formula	symmetry	functional	result
V2Mn	Cmcm	r²SCAN	total magnetic moment 0.11 μB/formula unit
RaTa18Mo16As4	P4/mmm	r2SCAN+rVV10	net moment per formula unit 0.00 μB